Computed values

compound  space group  functional  result
YNiZnSi₂  I4̄m2  PBEsol  unit cell volume 153.4 Å³; number of atoms in the cell 10
SrTiO3  Amm2  MACE-MPA-0 (machine-learned potential)  volume of the unit cell 123.6 Å³; number of atoms in the cell 10